{"compound": "tetragonal magnesium mercury sulfide MgHgS₂", "space_group": "I-42d, No. 122", "method": "r²SCANh", "volume of the conventional unit cell [Å³]": 385.5, "number of formula units Z": 4}